Simulation summary

| Compound | Space group | Case | Method | Remark | Result |
|---|---|---|---|---|---|
| Zr$_{2}$BS MAX phase | - | - | DFT (r2SCAN) | - | mass per unit volume 5.65 g/cm^3; formation energy ΔE$_{cp}$ relative to the most competing phases -49 meV per atom; cohesive energy 6.51 eV atom⁻¹; D(E$_{F}$) 0.40 per eV per atom |
| Ba2HfSeS3 | Immm | - | r²SCAN+rVV10 | - | B/G 1.97; longitudinal speed of sound 4.41 km s⁻¹; shear-wave speed c$_{s}$ 2.42 km s⁻¹; average sound velocity 2.70 km s⁻¹; θ$_{D}$ 263 K; glass limit of κ$_{lat}$ 0.55 W/(m K) |
| hexagonal Laves phase VBe$_{2}$ | - | - | DFT (r2SCAN) | - | ħω_p 2.87 eV; root-mean-square Fermi velocity 2.38 ×10⁵ m/s; figure of merit ρ$_{0λ}$ 15.4 ×10⁻¹⁶ Ω m²; ω$_{p}$,min 2.76 eV; maximum Drude plasma frequency 2.92 eV; product of bulk resistivity and mean free path (ρ$_{0λ}$) along the optimal axis 14.3 ×10⁻¹⁶ Ω m² |
| Ba3BiIr2O9 | C2/c | - | DFT (r2SCAN) | - | shear modulus 45.1 GPa; E-modulus 120 GPa; negative ratio of transverse to axial strain 0.34; mass per unit volume 8.45 g/cm^3; B 122 GPa; A$_{U}$ 0.19 |
| YZr$_{2}$Rh$_{2}$ | I4/mmm, no. 139 | - | DFT (r2SCAN) | - | resistivity–mean free path product along the worst axis 18.5 ×10⁻¹⁶ Ω m² |
| B2 MnNi | Pm-3m | neutral Ni vacancy, Ni-rich | DFT (r2SCAN) | - | formation energy of the unrelaxed defect 1.44 eV; change in total magnetic moment -1.4 Bohr magnetons |
| single-layer MoS$_{2}$ in contact with Ru(0001) | - | - | r²SCAN+rVV10 | - | W$_{ad}$ (unrelaxed) 1.749 J/m^2; vertical distance between the monolayer and the surface 2.259 Å; contact work function 5.073 eV; vacuum-level shift ΔE$_{vac}$ upon sheet adsorption -0.248 eV |
| Ca$_{2}$PbMgBr$_{8}$ | P2/m, no. 10 | - | r²SCAN+rVV10 | - | m$_{e}$*[010] 0.37 m_e; electron m* at 2° relative to the a–b plane normal 1.4 m_e; electron effective mass at 2° from the a axis 13 m_e |
| Sn$_{2}$P | Cmcm, no. 63 | - | DFT (r2SCAN) | - | principal EFG component V$_{zz}$ at the P site -3.16 ×10²¹ V/m²; EFG asymmetry (P) 0.54 |
| BaSrAs$_{2}$ | P$\bar{6}$2m, no. 189 | - | r²SCAN+SOC | The undoped crystal's own electrons and holes change the coefficient by 10 μV/K or more up to 10¹⁸ per cm³ at 600 K and up to 10¹⁹ at 900 K, and the second set's often at heavier doping and lower temperature too. Those values, of which some even have their sign reversed, hang on the gap, and on giving electrons and holes the same relaxation time. r2SCAN usually makes a gap too narrow. HSE06 gives these bands a gap of 0.82 eV | a-axis electrical conductivity per relaxation time σ/τ of the undoped material at 300 K 3.4e-05 ×10¹⁸ per Ω m s; a-axis electrical conductivity per relaxation time σ/τ of the undoped material at 600 K 0.013 ×10¹⁸ per Ω m s; a-axis electrical conductivity per relaxation time σ/τ of the undoped material at 900 K 0.12 ×10¹⁸ per Ω m s; undoped electrical conductivity over relaxation time along the c axis at 300 K 0.00018 ×10¹⁸ per Ω m s; undoped electrical conductivity over relaxation time along the c axis at 600 K 0.091 ×10¹⁸ per Ω m s; undoped electrical conductivity over relaxation time along the c axis at 900 K 1.1 ×10¹⁸ per Ω m s |
| Ba3MgPt2O9 | P63/mmc | - | DFT (r2SCAN) | - | centroid of the Ba-projected phonon DOS 94 cm⁻¹; centroid of the Mg-projected phonon DOS 298 cm⁻¹; centroid of the Pt-projected phonon DOS 193 cm⁻¹; centroid of the O-projected phonon DOS 387 cm⁻¹ |
| La3Mn2N6 | I4/mmm | - | r²SCAN+SOC | - | magnetocrystalline anisotropy K 0.48 MJ/m³; E$_{MCA}$ 0.22 meV per magnetic atom |